DFT results

- LuYIr6B4 in No. 191: DFT-PBE conventional cell volume (Z = 1) 161.6 Å³, volume per atom 13.47 Å³
- trigonal Ga$_4$N$_3$As in P3m1: PET-MAD-S 1.6 (machine-learned potential) conventional cell volume 109.5 Å³, number of formula units Z 1
- monoclinic CuZnGaSe$_3$ in Cm: hybrid DFT (HSE06) conventional cell volume (12 atoms) 270.5 Å³
- monoclinic AuGaZrO$_4$ in C2/c: r2SCAN+rVV10 conventional cell volume (Z = 12) 1063 Å³
- antifluorite dilithium selenide: DFT-PBEsol conventional cell volume (Z = 4) 210.3 Å³, volume per atom 17.53 Å³
- PuSn in Fm-3m: DFT-PBEsol (remark: not the ground state) conventional cell volume (Z = 4) 234.6 Å³
- BaMg2FeH8 in P-3m1: DFT (r2SCAN) conventional cell volume (Z = 1) 123.0 Å³, volume per atom 10.25 Å³
- orthorhombic ZrV$_4$N$_5$ in Immm: GFN1-xTB (tight binding) (remark: doubtful: it relaxed to a cell whose proportions differ from the given one's by over 8%) conventional cell volume 171.9 Å³, number of formula units Z 2
- orthorhombic Fe$_2$W$_4$O$_{11}$Te$_2$ in Cmmm: DFT (r2SCAN) conventional cell volume 1225 Å³, number of formula units Z 4
- cubic LaYIrPd in F$\bar{4}$3m: DFT-PBEsol conventional cell volume 343.0 Å³, number of atoms in the cell 16
- K2NaNpF6 in P21/c: DFT (r2SCAN) conventional cell volume 348.2 Å³, number of atoms in the cell 20
- FeWN2 in P63/mmc: DFT (r2SCAN) conventional cell volume 78.32 Å³, number of formula units Z 2